| crystal | space group | theory | result |
|---|---|---|---|
| NiAs-type PtPb | - | PET-MAD (a learned potential that was trained on r²SCAN), at its own relaxed structure and not DFT's | volume of the conventional unit cell 90.00 Å³; number of formula units Z 2 |
| zinc-blende GaBi | - | PBE | conventional cell volume (8 atoms) 268.6 Å³ |
| Pb4SeS2Te | Pmmm | BEEF-vdW | cell volume (8 atoms) 247.2 Å³; volume per atom 30.89 Å³ |
| Ta4WC5 | #87 | PBE | unit-cell volume (Z = 2) 221.0 Å³; volume per atom 11.05 Å³ |
| Br2Cl3F3 | #8 | PBE+D3(BJ) | unit cell volume (16 atoms) 372.9 Å³ |
| NbN | #225 | RPBE | unit cell volume (Z = 4) 87.49 Å³ |
| Al3As2Bi | #156 | LDA | volume of the conventional unit cell 150.2 Å³; number of atoms in the cell 6 |
| Nb2S5 | Pmmn | r2SCAN | unit cell volume (14 atoms) 408.2 Å³ |
| FePt2Pd2Ni3 | #10 | HSE06 | volume of the conventional unit cell 110.1 Å³; number of formula units Z 1 |
| Sc5W2C7 | #65 | r2SCAN | volume of the conventional unit cell (Z = 2) 351.4 Å³ |
| TiTa2S6 | #162 | r²SCAN+rVV10 | unit cell volume (Z = 1) 174.8 Å³ |
| Mg2Cd4S5Te | Cm | r2SCAN | unit cell volume (Z = 2) 625.6 Å³; volume per atom 26.07 Å³ |
| Y2Cl2I3Br | #1 | HSE06+D3 | unit-cell volume 325.2 Å³; number of formula units Z 1; volume per atom 40.65 Å³ |
| Li2PbO3 | C2/m | r²SCAN+rVV10 | volume of the unit cell 256.1 Å³; number of formula units Z 4 |
| Ti3Pd3GeSi2 | #189 | AM05 | conventional cell volume (Z = 1) 132.9 Å³ |
| HfTa2Zr3N6 | #187 | r2SCAN | volume of the unit cell 137.2 Å³; number of formula units Z 1 |
| Hf2ZrTiSe8 | P3m1 | HSE06+D3(BJ) | unit cell volume 276.0 Å³; number of atoms in the cell 12 |
| CaTiO3 | #160 | AM05 | unit-cell volume (hexagonal axes) 173.2 Å³; number of formula units Z 3 |
| GdRu2B2 | #70 | PBEsol | unit cell volume (Z = 8) 565.6 Å³ |
| Nb3C | #139 | r2SCAN | volume of the unit cell 122.5 Å³; number of atoms in the cell 8 |
| Ti2TaNbB8 | Pmmm | PBEsol | conventional cell volume 104.6 Å³; number of formula units Z 1 |
| FeCoSi4 | #74 | r2SCAN | cell volume (48 atoms) 605.6 Å³ |
| HfZrFe4 | #216 | r2SCAN | volume of the conventional unit cell 351.4 Å³; number of formula units Z 4 |
| Mn5SnO12 | #12 | r²SCAN+U+rVV10 | cell volume V 390.2 Å³; number of atoms in the cell 36; volume per atom 10.84 Å³ |
| Zn7SeS5Te | #8 | r²SCAN+D3(BJ)-ATM | cell volume V 585.0 Å³; number of atoms in the cell 28 |
| η-MoC | #194 | r2SCAN | unit cell volume 124.1 Å³; number of formula units Z 6 |
| La2Ni4AgGe3 | #115 | r2SCAN | cell volume V 174.5 Å³; number of atoms in the cell 10 |
| KAu2O4 | #88 | r2SCAN | cell volume 430.1 Å³; number of atoms in the cell 28 |
| Rb2SiAsP | #46 | PBEsol | unit cell volume (20 atoms) 609.0 Å³ |
| HfTa2Nb4N7 | #8 | r2SCAN | cell volume V 309.6 Å³; number of atoms in the cell 28 |
| MgScPdNi | #216 | HSE06 | volume of the conventional unit cell 255.7 Å³; number of atoms in the cell 16; volume per atom 15.98 Å³ |
| ordered Ba0.5Ca0.5SnO3 | #123 | PBEsol | volume of the conventional unit cell (10 atoms) 134.8 Å³ |